Calculated properties

Formula & Space group & Case & Theory & Result \\
\hline
hexagonal Sc3NiPd2Sn3 & P-62m, no. 189 & - & r2SCAN & Sc 3d projected DOS at the Fermi level (states/eV per Sc atom) 0.32; Ni 3d projected DOS at the Fermi level (states/eV per Ni atom) 0.25; Pd 4d projected DOS at the Fermi level (states/eV per Pd atom) 0.091; Sn 5s projected DOS at the Fermi level (states/eV per Sn atom) 0.033; Sn 5p projected DOS at the Fermi level (states/eV per Sn atom) 0.14 \\
monoclinic C7H12N2O6 & P21, no. 4 & - & r2SCAN+SOC & VB spin splitting 0.00 meV; spin splitting ΔCB 0.00 meV \\
C6H18FeHgN4Sb2Se5 & P-1 & - & r2SCAN+rVV10 & C11 36.1 GPa; C12 10.1 GPa; C13 8.1 GPa; C22 31.2 GPa; C23 12.2 GPa; C33 30.6 GPa \\
BN & F-43m & Mg on B's site next to S on N's site & HSE06 & pairing energy (positive means attraction) for EF at the VBM -0.29 eV; pairing energy (positive means attraction) for EF at midgap 0.11 eV; pairing energy (positive means attraction) for EF at the CBM 0.11 eV; pairing energy (positive means attraction) for neutral defects 5.28 eV \\
tetragonal Co2TeO6 & P42/mnm, no. 136 & - & r2SCAN+U & cobalt phonon band centre 346 1/cm; tellurium phonon band centre 261 1/cm; oxygen phonon band centre 526 1/cm \\
orthorhombic ScPd2Al4 & Pnma, no. 62 & - & r2SCAN & absorptive part of the interband relative permittivity at 3 eV 14; absorptive part of the interband relative permittivity at 5 eV 7.3 \\
tetragonal Sc3NbPt12 & P4/mmm, no. 123 & - & r2SCAN & DOS at the Fermi level 0.46 per eV per atom \\
ScMo5 & Cmmm & - & r2SCAN & shear modulus μ 95.2 GPa; tensile modulus 248 GPa; Poisson's ratio 0.30; calculated density 8.96 g/cm^3; bulk modulus of elasticity 211 GPa; universal anisotropy factor AU 0.36 \\
monoclinic Al2Se2S & C2/m, no. 12 & - & r2SCAN+rVV10 & calculated monolayer band gap 2.59 eV; calculated minimum direct band gap of the monolayer 2.72 eV \\
cubic Mg2NiCu & Fm-3m, no. 225 & - & r2SCAN & average Bader charge of Mg 1.56 e; average Bader charge of Ni -1.66 e; average Bader charge of Cu -1.45 e \\
tetragonal Ga4GeSb2Te & I-42m, no. 121 & - & r2SCAN+rVV10 & total magnetic moment per atom 0.00 Bohr magnetons per atom \\
Ti4Cr4CN3 & I4mm & - & PBEsol & formation energy per atom -1.10 eV per atom \\